Computed values

formula & symmetry & functional & result \\
\hline
orthorhombic lithium nickel hydride (Li3Ni2H10) & Fmmm, no. 69 & DFT (r2SCAN) & cell volume 496.2 Å³; number of atoms in the cell 60 \\
orthorhombic iron nitride (FeN2) & Pnnm, no. 58 & DFT (LDA) & unit cell volume 43.13 Å³; number of formula units Z 2 \\
cubic Pd-Au-In compound PdAuIn2 & Fm-3m, no. 225 & r2SCAN+rVV10 & conventional cell volume (Z = 4) 293.4 Å³ \\
tetragonal terbium cobalt iridium germanide (TbCoIrGe2) & P4/nmm, no. 129 & DFT (PBE) & unit cell volume 172.7 Å³; number of atoms in the cell 10 \\
cubic Ca-Ag-Ga compound Ca12Ag6Ga & Im-3, no. 204 & DFT (r2SCAN) & volume of the conventional unit cell 1147 Å³; number of atoms in the cell 38 \\
hexagonal Hf-Zr compound HfZr3 & P63/mmc, no. 194 & DFT (PBEsol) & unit cell volume (8 atoms) 178.2 Å³; volume per atom 22.27 Å³ \\
monoclinic TiSeS4 & P2/m, no. 10 & rev-vdW-DF2 & volume of the conventional unit cell 120.9 Å³; number of atoms in the cell 6 \\
monoclinic manganese tungsten oxide (MnWO4) & C2/m, no. 12 & r2SCAN+rVV10 & volume of the conventional unit cell (Z = 4) 251.0 Å³; volume per atom 10.46 Å³ \\
cubic W-Ni compound WNi7 & Fm-3m, no. 225 & SevenNet-l3i5 (machine-learned potential) & unit cell volume (32 atoms) 359.9 Å³ \\
orthorhombic Sr-Ni compound Sr3Ni & Pnma, no. 62 & DFT (r2SCAN) & volume of the unit cell 611.5 Å³; number of atoms in the cell 16 \\
monoclinic ZrSn2S4Se2 & C2/m, no. 12 & optB88-vdW & cell volume 446.2 Å³; number of formula units Z 2 \\
rhombohedral Bi2Te3 & - & r2SCAN+rVV10 & cell volume V (hexagonal axes, Z = 3) 525.9 Å³ \\
rhombohedral AsSbSeTe2 & R3m, no. 160 & r2SCAN+D3(BJ) & unit-cell volume (hexagonal axes) 427.7 Å³; number of atoms in the cell 15 \\
BaSnCl4 & P4/mmm & DFT (PBEsol) & unit-cell volume 173.6 Å³; number of formula units Z 1 \\
In31VTe16S32 & Cm & r2SCAN+rVV10 & unit-cell volume 4930 Å³; number of atoms in the cell 160; volume per atom 30.81 Å³ \\
Ni2CuIn & I-4m2 & DFT (r2SCAN) & unit-cell volume (8 atoms) 103.5 Å³ \\
Sr2Cu15Zn2 & R-3m & DFT (r2SCAN) & conventional cell volume (hexagonal axes) 816.8 Å³; number of formula units Z 3 \\
trigonal hafnium manganese antimonide (HfMnSb2) & P-3m1, no. 164 & DFT (r2SCAN) & volume of the conventional unit cell (4 atoms) 93.68 Å³ \\
rhombohedral strontium zirconium oxide (SrZrO3) & R3m, no. 160 & CHGNet 0.3.0 (machine-learned potential) & unit cell volume (hexagonal axes) 223.5 Å³; number of formula units Z 3 \\
tetragonal rubidium lithium oxide (RbLiO) & I41/acd, no. 142 & hybrid DFT (HSE06) & unit cell volume 797.8 Å³; number of atoms in the cell 48 \\
orthorhombic LaRhGeSi & Cmcm, no. 63 & DFT (r2SCAN) & cell volume V 318.9 Å³; number of atoms in the cell 16 \\
monoclinic GeSi2O6 & C2, no. 5 & rigid-ion Morse (force field) & unit-cell volume (Z = 2) 247.3 Å³ \\
monoclinic Sn5GeSi10 & P2, no. 3 & DFT (LDA) & unit-cell volume (16 atoms) 384.5 Å³ \\
orthorhombic InB3N2P2 & Pmm2, no. 25 & PBE+D3(BJ) & cell volume 108.5 Å³; number of atoms in the cell 8 \\
trigonal lead iridium oxide (Pb6IrO) & P-31m, no. 162 & DFT (PBEsol) & conventional cell volume 206.1 Å³; number of atoms in the cell 8; volume per atom 25.76 Å³ \\
rhombohedral Sc2NbWC3H & R-3m, no. 166 & DFT (r2SCAN) & cell volume (hexagonal axes) 545.8 Å³; number of atoms in the cell 48; volume per atom 11.37 Å³ \\
monoclinic strontium scandium oxide (SrScO) & P2/m, no. 10 & DFT (r2SCAN) & volume of the unit cell 1915 Å³; number of atoms in the cell 72 \\
orthorhombic magnesium tantalum oxide (MgTa2O6) & Amm2, no. 38 & MACE-MPA-0 (machine-learned potential) & unit cell volume 319.1 Å³; number of formula units Z 2 \\
tetragonal Ca-Co-In compound CaCoIn5 & P4/mmm, no. 123 & DFT (PBEsol) & volume of the unit cell (Z = 1) 153.0 Å³; volume per atom 21.85 Å³ \\
rhombohedral GeSi4 & R-3m, no. 166 & Tersoff (force field) & unit-cell volume (hexagonal axes, 30 atoms) 615.6 Å³ \\
Ag2PbSnTe4 & I-4 & PET-OMAD-S (machine-learned potential) & unit cell volume (16 atoms) 571.7 Å³ \\
tetragonal strontium lead tin oxide (SrPb2SnO) & P4/mmm, no. 123 & vdW-DF-cx & unit cell volume (5 atoms) 125.2 Å³ \\